Calculated properties

We ran r²SCAN+rVV10 on ZnSiAs2 (P-4m2) and found that its cell volume V (4 atoms) is 84.84 Å³. When NbMoO4 (Pmn21) is calculated with DFT-r2SCAN, the cell volume V is 136.7 Å³ and the number of atoms in the cell is 12. We ran PBEsol+D3(BJ)-ATM on Ca2SiS4 (Fddd) and found that its cell volume is 1277 Å³ and its number of formula units Z is 8. When Sr3Sc2S6 (I4/mmm) is calculated with PET-MAD-S 1.6 (machine-learned potential), the unit-cell volume is 564.8 Å³ and the number of atoms in the cell is 22. When cubic perovskite BaMoO3 (Pm-3m) is calculated with PET-MAD-S 1.6 (machine-learned potential), the unit cell volume is 65.94 Å³, the number of formula units Z is 1 and the volume per atom is 13.19 Å³. When Co2NiAl4 (R-3m) is calculated with MACE-MPA-0 (machine-learned potential), the conventional cell volume (hexagonal axes, 21 atoms) is 271.1 Å³ and the volume per atom is 12.91 Å³. When TlSbF6 (C2) is calculated with DFT-r2SCAN, the cell volume V (16 atoms) is 324.2 Å³. We ran PW91 on Ba2TiSiO6 (Fm-3m) and found that its volume of the unit cell (40 atoms) is 478.6 Å³. When AuSn4Sb3 (Pmn21) is calculated with DFT-PBEsol, the cell volume V is 551.0 Å³, the number of atoms in the cell is 16 and the volume per atom is 34.44 Å³. We ran PET-OMat-S (machine-learned potential) on CoGe2 (P42/mnm) and found that its unit cell volume (6 atoms) is 102.2 Å³. We ran r²SCAN+rVV10 on PdTl2 (I4/mcm) and found that its unit cell volume (12 atoms) is 263.5 Å³. We ran r²SCAN+rVV10 on HfTi3 (P6/mmm) and found that its cell volume V (12 atoms) is 221.8 Å³ and its volume per atom is 18.48 Å³. When CaPdPtGe2 (I-4m2) is calculated with optB86b-vdW, the unit cell volume (10 atoms) is 188.4 Å³. We ran rigid-ion Morse (force field) on MgO (Fm-3m) and found that its unit cell volume (Z = 4) is 76.24 Å³ and its volume per atom is 9.530 Å³. We ran SevenNet-l3i5 (machine-learned potential) on NbP (Fm-3m) and found that its volume of the conventional unit cell (8 atoms) is 131.1 Å³ and its volume per atom is 16.39 Å³. When ordered Sc0.5Al0.5N (R-3m) is calculated with DFT-r2SCAN, the unit cell volume (hexagonal axes) is 236.5 Å³ and the number of atoms in the cell is 24. We ran DFT-r2SCAN on Ca3Pd2Cu7 (R-3m) and found that its volume of the conventional unit cell (hexagonal axes) is 586.1 Å³ and its number of formula units Z is 3. When Ta5NbN10 (Amm2) is calculated with PET-OMat-S (machine-learned potential), the unit cell volume is 417.8 Å³ and the number of formula units Z is 2. When TaWSe3S (Pm) is calculated with r²SCAN+D3(BJ), the cell volume (Z = 1) is 122.9 Å³ and the volume per atom is 20.48 Å³. We ran r²SCAN+rVV10 on rhombohedral SbI3 (R-3) and found that its unit cell volume (hexagonal axes) is 987.8 Å³, its number of atoms in the cell is 24 and its volume per atom is 41.16 Å³. We ran DFT-PBEsol on GeBiSbS4 (I-4m2) and found that its volume of the unit cell is 326.2 Å³, its number of formula units Z is 2 and its volume per atom is 23.30 Å³. We ran DFT-r2SCAN on CaPt6B4 (P-3m1) and found that its unit cell volume (11 atoms) is 170.3 Å³. We ran DFT (LDA) on CrB-type VB (Cmcm) and found that its cell volume V is 69.19 Å³ and its number of formula units Z is 4. We ran r²SCAN+rVV10 on Rb3Au3Bi2 (R-3m) and found that its cell volume V (hexagonal axes, 24 atoms) is 793.0 Å³.